We ran r2SCAN + spin-orbit coupling on WSeS (space group P-6m2) (remark: The undoped crystal's own electrons and holes change the coefficient by 10 μV/K or more up to 10¹⁸ per cm³ at 600 K and up to 10¹⁹ at 900 K, and the second set's often at heavier doping and lower temperature too. Those values hang on the gap, and on giving electrons and holes the same relaxation time. r2SCAN usually makes a gap too narrow. HSE06 gives these bands a gap of 0.98 eV) and found that its undoped conductivity over relaxation time (a, 600 K) is 0.011 ×10¹⁸ per Ω m s, its undoped conductivity over relaxation time (a, 900 K) is 0.18 ×10¹⁸ per Ω m s, its undoped conductivity over relaxation time (c, 600 K) is 0.00054 ×10¹⁸ per Ω m s and its undoped conductivity over relaxation time (c, 900 K) is 0.015 ×10¹⁸ per Ω m s.

When As1 Be1 Li1 (space group P4/nmm, no. 129) is calculated with HSE06 + spin-orbit coupling, the undoped conductivity over relaxation time (900 K) is 0.00080 ×10¹⁸ per Ω m s.

We ran HSE06 + spin-orbit coupling on Ag3 As1 S4 (space group P-43n, no. 218) and found that its undoped conductivity over relaxation time (900 K) is 0.0020 ×10¹⁸ per Ω m s.

We ran r2SCAN + spin-orbit coupling on CuIn5Se4S4 (space group P-42m) (remark: The undoped crystal's own electrons and holes change the coefficient by 10 μV/K or more up to 10¹⁹ per cm³ at 600 K and up to 10²⁰ at 900 K, and the second set's often at heavier doping and lower temperature too. Those values, of which some even have their sign reversed, hang on the gap, and on giving electrons and holes the same relaxation time. r2SCAN usually makes a gap too narrow. HSE06 gives these bands a gap of 1.34 eV; The holes are so heavy that they may hop rather than move in bands, which the calculation assumes) and found that its undoped conductivity over relaxation time (600 K) is 0.035 ×10¹⁸ per Ω m s and its undoped conductivity over relaxation time (900 K) is 0.41 ×10¹⁸ per Ω m s.

We ran r2SCAN + spin-orbit coupling on Ga1 S3 Si1 (space group P-31m, no. 162) and found that its undoped conductivity over relaxation time (900 K) is 0.00066 ×10¹⁸ per Ω m s.

We ran r2SCAN + spin-orbit coupling on Al1 In1 Se3 Te1 Zn1 (space group P1, no. 1) and found that its undoped conductivity over relaxation time (900 K) is 0.00013 ×10¹⁸ per Ω m s.

When alpha-Sn is calculated with r2SCAN + spin-orbit coupling (remark: The undoped crystal's own electrons and holes change the coefficient by 10 μV/K or more up to 10¹⁹ per cm³ at 300 K, up to 10²⁰ at 600 K and up to 10²⁰ at 900 K, and the second set's often at heavier doping and lower temperature too. Those values, of which some even have their sign reversed, hang on the overlap, and on giving electrons and holes the same relaxation time. r2SCAN can close a real gap. HSE06 gives these bands no gap), the undoped conductivity over relaxation time (300 K) is 9.9 ×10¹⁸ per Ω m s, the undoped conductivity over relaxation time (600 K) is 14 ×10¹⁸ per Ω m s and the undoped conductivity over relaxation time (900 K) is 19 ×10¹⁸ per Ω m s.

We ran HSE06 + spin-orbit coupling on As4 Hf2 Ni1 Pd3 Zr1 (space group Pm, no. 6) and found that its undoped conductivity over relaxation time (third, 300 K) is 14 ×10¹⁸ per Ω m s, its undoped conductivity over relaxation time (third, 600 K) is 14 ×10¹⁸ per Ω m s and its undoped conductivity over relaxation time (third, 900 K) is 16 ×10¹⁸ per Ω m s.

When Ag1 Ge1 In1 Se4 (space group I-4, no. 82) is calculated with r2SCAN + spin-orbit coupling, the undoped conductivity over relaxation time (a, 900 K) is 0.0029 ×10¹⁸ per Ω m s and the undoped conductivity over relaxation time (c, 900 K) is 0.0024 ×10¹⁸ per Ω m s.

We ran r2SCAN + spin-orbit coupling on Ba1 Pt2 S3 (space group P4$_{1}$2$_{1}$2, no. 92) (remark: The undoped crystal's own electrons and holes change the coefficient by 10 μV/K or more up to 10¹⁸ per cm³ at 900 K, and the second set's often at heavier doping and lower temperature too. Those values hang on the gap, and on giving electrons and holes the same relaxation time. r2SCAN usually makes a gap too narrow) and found that its undoped conductivity over relaxation time (600 K) is 6.5e-05 ×10¹⁸ per Ω m s and its undoped conductivity over relaxation time (900 K) is 0.0062 ×10¹⁸ per Ω m s.

We ran HSE06 + spin-orbit coupling on Ba2 Te3 (space group P-1, no. 2) and found that its undoped conductivity over relaxation time (900 K) is 0.0035 ×10¹⁸ per Ω m s.

We ran HSE06 + spin-orbit coupling on La1 Te3 (space group Cmcm, no. 63) and found that its undoped conductivity over relaxation time (a, 300 K) is 1100 ×10¹⁸ per Ω m s, its undoped conductivity over relaxation time (a, 600 K) is 1100 ×10¹⁸ per Ω m s and its undoped conductivity over relaxation time (a, 900 K) is 1100 ×10¹⁸ per Ω m s.

When Cu1 Ga1 O4 Pt1 (space group Imma, no. 74) is calculated with HSE06 + spin-orbit coupling, the undoped conductivity over relaxation time (900 K) is 0.0018 ×10¹⁸ per Ω m s.

We ran HSE06 + spin-orbit coupling on ordered AlSb$_{0.5}$As$_{0.5}$ (space group I-42d, no. 122) and found that its undoped conductivity over relaxation time (a, 900 K) is 0.00025 ×10¹⁸ per Ω m s and its undoped conductivity over relaxation time (c, 900 K) is 0.00023 ×10¹⁸ per Ω m s.

We ran r2SCAN + spin-orbit coupling on Ni1 P1 (space group Pbca, no. 61) (remark: The undoped crystal's own electrons and holes change the coefficient by 10 μV/K or more up to 10²¹ per cm³ at 300 K, up to 10²¹ at 600 K and up to 10²¹ at 900 K, and the second set's often at heavier doping and lower temperature too. Those values, of which some even have their sign reversed, hang on the overlap, and on giving electrons and holes the same relaxation time. r2SCAN can close a real gap. HSE06 gives these bands no gap) and found that its undoped conductivity over relaxation time (c, 300 K) is 110 ×10¹⁸ per Ω m s, its undoped conductivity over relaxation time (c, 600 K) is 110 ×10¹⁸ per Ω m s and its undoped conductivity over relaxation time (c, 900 K) is 110 ×10¹⁸ per Ω m s.

When Se2 Y1 (space group P2$_{1}$/c, no. 14) is calculated with r2SCAN + spin-orbit coupling (remark: The undoped crystal's own electrons and holes change the coefficient by 10 μV/K or more up to 10¹⁹ per cm³ at 600 K and up to 10¹⁹ at 900 K, and the second set's often at heavier doping and lower temperature too. Those values hang on the gap, and on giving electrons and holes the same relaxation time. r2SCAN usually makes a gap too narrow. HSE06 gives these bands a gap of 0.54 eV), the undoped conductivity over relaxation time (300 K) is 0.024 ×10¹⁸ per Ω m s, the undoped conductivity over relaxation time (600 K) is 0.80 ×10¹⁸ per Ω m s and the undoped conductivity over relaxation time (900 K) is 3.0 ×10¹⁸ per Ω m s.